Q: What does DFT-r2SCAN give for the Mg-In-Ga-Sn compound MgInGaSn [#216]?
A: The imaginary part of the interband dielectric function at 0.5 eV is 95, the imaginary part of the interband dielectric function at 0.75 eV is 333, the imaginary part of the interband dielectric function at 1 eV is 144, the imaginary part of the interband dielectric function at 1.25 eV is 76, the imaginary part of the interband dielectric function at 1.5 eV is 43 and the imaginary part of the interband dielectric function at 2 eV is 17.

Q: What does DFT-r2SCAN give for the Nb-Ru-Ir compound Nb3Ru3Ir2 [#47]?
A: The imaginary part of the interband dielectric function at 0.5 eV is 101, the imaginary part of the interband dielectric function at 0.75 eV is 63, the imaginary part of the interband dielectric function at 1 eV is 49, the imaginary part of the interband dielectric function at 1.25 eV is 35, the imaginary part of the interband dielectric function at 1.5 eV is 34 and the imaginary part of the interband dielectric function at 2 eV is 34.

Q: What does DFT-r2SCAN give for the Hf-Co-Au compound Hf5Co2Au [#140]?
A: The imaginary part of the interband dielectric function at 0.5 eV is 68, the imaginary part of the interband dielectric function at 0.75 eV is 47, the imaginary part of the interband dielectric function at 1 eV is 34, the imaginary part of the interband dielectric function at 1.25 eV is 30, the imaginary part of the interband dielectric function at 1.5 eV is 28 and the imaginary part of the interband dielectric function at 2 eV is 23.

Q: What does DFT-r2SCAN give for the Ba-Pd-Ga-Al compound BaPdGaAl [#160]?
A: The imaginary part of the interband dielectric function at 3 eV is 5.8 and the imaginary part of the interband dielectric function at 5 eV is 5.4.

Q: What does DFT-r2SCAN give for the potassium palladium phosphide KPd2P2 [#12]?
A: The imaginary part of the interband dielectric function at 0.5 eV is 0.58, the imaginary part of the interband dielectric function at 0.75 eV is 2.2, the imaginary part of the interband dielectric function at 1 eV is 5.1, the imaginary part of the interband dielectric function at 1.25 eV is 4.3, the imaginary part of the interband dielectric function at 1.5 eV is 3.6 and the imaginary part of the interband dielectric function at 2 eV is 11.

Q: What does DFT-r2SCAN give for the Ca-Ir-Zn compound CaIrZn3 [#63]?
A: The imaginary part of the interband dielectric function at 3 eV is 10 and the imaginary part of the interband dielectric function at 5 eV is 5.0.

Q: What does DFT-r2SCAN give for the palladium gallium phosphide Pd5GaP [#123]?
A: The imaginary part of the interband dielectric function at 3 eV is 11 and the imaginary part of the interband dielectric function at 5 eV is 5.5.

Task: estimate the DFT-r2SCAN result for the Ca-Au-Zn-Al compound Ca2Au4Zn3Al [#115].
Answer: imaginary part of the interband dielectric function at 0.5 eV 114, imaginary part of the interband dielectric function at 0.75 eV 71, imaginary part of the interband dielectric function at 1 eV 54, imaginary part of the interband dielectric function at 1.25 eV 29, imaginary part of the interband dielectric function at 1.5 eV 20 and imaginary part of the interband dielectric function at 2 eV 12

Q: What does DFT-r2SCAN give for Y2Au2Ga3 [C2/m]?
A: The imaginary part of the interband dielectric function at 3 eV is 13 and the imaginary part of the interband dielectric function at 5 eV is 7.0.

Task: estimate the DFT-r2SCAN result for the Zn-Al compound Zn3Al5 [#123].
Answer: imaginary part of the interband dielectric function at 0.5 eV 229, imaginary part of the interband dielectric function at 0.75 eV 79, imaginary part of the interband dielectric function at 1 eV 46, imaginary part of the interband dielectric function at 1.25 eV 30, imaginary part of the interband dielectric function at 1.5 eV 26 and imaginary part of the interband dielectric function at 2 eV 34

Task: estimate the DFT-r2SCAN result for the Mg-Pd-Bi compound Mg3Pd4Bi [#166].
Answer: imaginary part of the interband dielectric function at 3 eV 10 and imaginary part of the interband dielectric function at 5 eV 5.9

Q: What does DFT-r2SCAN give for BaPd2AgIn4 [R-3m]?
A: The imaginary part of the interband dielectric function at 3 eV is 11 and the imaginary part of the interband dielectric function at 5 eV is 5.0.